DFT results

Q: What does r²SCAN+rVV10 with HSE06 band edges give for the point defect Li_Ca in Ag2 Ca1 Se4 Si1 [I222] (at the chemical potential limit most favorable to the defect) (remark: Its formation energy is below zero at every Fermi level, so either the crystal takes up this defect in bulk, or a competing phase that would limit it isn't listed)?
A: The formation energy (EF = Eg/2) is -0.96 eV.

Q: What does r²SCAN give for In2 Mg3 Sc4 [P-3m1]?
A: The bulk modulus is 60 GPa.

Q: What does N12-SX give for Cu2 Mg1 S2 Se2 Si1(110) [Fmm2] (t_film = 8.3 Å)?
A: The computed band gap is 1.83 eV.

Task: estimate the r²SCAN shifted to the HSE06 gap result for KYP4O12 (potassium yttrium polyphosphate) [C2/c].
Answer: RI at 589 nm (along b) 1.61, refractive index at 589 nm in a direction 8° from the a axis 1.61 and refractive index at 589 nm approximately along c* 1.63